Simulation summary

r2SCAN+rVV10 predicts that Au1 Nb1 S3 (No. 11) has a shear modulus G of 18.3 GPa, a Young's modulus of elasticity of 49.1 GPa, a Poisson's ratio ν of 0.34, a crystallographic density Dx of 6.06 g/cm³, a bulk modulus of elasticity of 39.4 GPa and an AU of 11.
r2SCAN+rVV10 gives TiP2S8 (P-4n2) a shear modulus G of 7.6 GPa, a Young's modulus of elasticity of 20.0 GPa, a Poisson's ratio ν of 0.32, a crystallographic density Dx of 2.30 g/cm³, a bulk modulus of elasticity of 15.4 GPa and an AU of 3.6.
r2SCAN predicts that Mo1 Nb2 Ti3 (No. 11) has a shear modulus G of 45 GPa and a Young's modulus of elasticity of 123 GPa.
r2SCAN predicts that Al1 Ca1 Ni3 Zn1 (No. 10) has a shear modulus G of 58.1 GPa, a Young's modulus of elasticity of 149 GPa, a Poisson's ratio ν of 0.28, a crystallographic density Dx of 5.79 g/cm³, a bulk modulus of elasticity of 111 GPa and an AU of 0.16.
r2SCAN+rVV10 predicts that Ba2 Cl7 Eu1 (No. 14) has a shear modulus G of 14.8 GPa, a Young's modulus of elasticity of 38.8 GPa, a Poisson's ratio ν of 0.31, a crystallographic density Dx of 4.02 g/cm³, a bulk modulus of elasticity of 32.7 GPa and an AU of 0.34.
r2SCAN gives B4 Fe2 Ta1 (No. 71) a shear modulus G of 203 GPa, a Young's modulus of elasticity of 480 GPa, a Poisson's ratio ν of 0.18, a crystallographic density Dx of 9.23 g/cm³, a bulk modulus of elasticity of 252 GPa and an AU of 0.08.
r2SCAN gives Y8ZnIn3 (P63mc) a shear modulus G of 26.7 GPa, a Young's modulus of elasticity of 69.1 GPa, a Poisson's ratio ν of 0.29, a crystallographic density Dx of 5.55 g/cm³, a bulk modulus of elasticity of 55.4 GPa and an AU of 0.32.
r2SCAN+rVV10 predicts that I3 Os1 Pr3 (No. 11) has a shear modulus G of 16.4 GPa, a Young's modulus of elasticity of 41.1 GPa, a Poisson's ratio ν of 0.25, a crystallographic density Dx of 6.64 g/cm³, a bulk modulus of elasticity of 27.2 GPa and an AU of 0.51.
r2SCAN predicts that Cr1 S6 V3 (No. 2) has a shear modulus G of 56.1 GPa, a Young's modulus of elasticity of 132 GPa, a Poisson's ratio ν of 0.18, a crystallographic density Dx of 3.88 g/cm³, a bulk modulus of elasticity of 68.9 GPa and an AU of 0.18.
r2SCAN gives Sc3CoRu2Sn3 (P-62m) a shear modulus G of 52.6 GPa, a Young's modulus of elasticity of 139 GPa, a Poisson's ratio ν of 0.32, a crystallographic density Dx of 7.67 g/cm³, a bulk modulus of elasticity of 126 GPa and an AU of 0.26.
r2SCAN gives Y6Ge3SeS2 (C2/m) a shear modulus G of 47.7 GPa, a Young's modulus of elasticity of 118 GPa, a Poisson's ratio ν of 0.23, a crystallographic density Dx of 5.13 g/cm³, a bulk modulus of elasticity of 73.1 GPa and an AU of 0.48.
r2SCAN+rVV10 gives WTeI (F-43m) a shear modulus G of 38 GPa and a Young's modulus of elasticity of 93 GPa.